formula, space group, theory, result
Cs2PtO, P-3m1, HSE06, cell volume V (4 atoms) 110.3 Å³; volume per atom 27.57 Å³
Li₃AcSb₂, P-3m1, N12-SX, cell volume V (6 atoms) 143.4 Å³